First-principles data

- AlTi5 (space group No. 65): r2SCAN formation enthalpy -0.16 eV per atom